First-principles data

According to r²SCAN, GeRu2O5 (P21/c, no. 14) has a unit cell volume of 659.8 Å³, a number of atoms in the cell of 64 and a volume per atom of 10.31 Å³.

According to HSE06, W5O2N6 (P63mc, no. 186) has a volume of the conventional unit cell of 290.4 Å³, a number of atoms in the cell of 26 and a volume per atom of 11.17 Å³.

According to PET-OMat-S (machine-learned potential), Cs2CdSnCl6 (Fm-3m, no. 225) has a volume of the conventional unit cell (Z = 4) of 1317 Å³ and a volume per atom of 32.93 Å³.

At the vdW-DF3-opt2 level, PtHg (P4/mmm, no. 123) shows a unit-cell volume of 35.28 Å³ and a number of formula units Z of 1.

According to r²SCAN, Ca2SrUO6 (R-3, no. 148) has a cell volume V (hexagonal axes) of 473.5 Å³, a number of atoms in the cell of 30 and a volume per atom of 15.78 Å³.

According to r²SCAN, alpha-germanium(IV) nitride has a unit cell volume (Z = 4) of 347.2 Å³ and a volume per atom of 12.40 Å³.

At the optB88-vdW level, RbBaSrTlI6 (R3, no. 146) shows a volume of the unit cell (hexagonal axes) of 1524 Å³ and a number of atoms in the cell of 30.

At the PBEsol level, ScAgCuIn (F-43m, no. 216) shows a unit-cell volume of 276.3 Å³ and a number of formula units Z of 4.